Computed values

| Compound | Space group | System | Method | Electronic heat capacity coefficient γ [mJ/(mol K²)] |
|---|---|---|---|---|
| Ni3Sb2As2 | P2_1/c, no. 14 | (010) surface plane, 6.4 Å slab | PBEsol+DMFT | 21.035 |
| V4C2SSe | P-6m2, no. 187 | - | PBEsol+DMFT | 16.568 |
| CoNi3 | R-3m, no. 166 | (11-20) surface plane, 3.7 Å slab | PBEsol+DMFT | 204.12 |
| BaCaNi2Si2 | P4mm, no. 99 | - | PBEsol+DMFT | 10.902 |
| Hf3Co2Zn3 | P-62m, no. 189 | - | PBEsol+DMFT | 12.736 |
| Cr2FeN | P6_3/mmc, no. 194 | - | PBEsol+DMFT | 14.516 |
| Ir5RhAl6 | Cmmm, no. 65 | (010) surface plane, 19.0 Å slab | PBEsol+DMFT | 6.65 |
| LaVMnP2 | I-4m2, no. 119 | - | PBEsol+DMFT | 25.995 |
| NdNiAl2 | Cmcm, no. 63 | -2% uniaxial deformation along [001] | PBEsol+DMFT | 5.604 |
| PdFe2B | Cmcm, no. 63 | - | PBEsol+DMFT | 52.08 |
| NbTaGe | I4/mmm, no. 139 | - | PBEsol+DMFT | 4.122 |
| TiHfIn | P4/nmm, no. 129 | - | PBEsol+DMFT | 7.560 |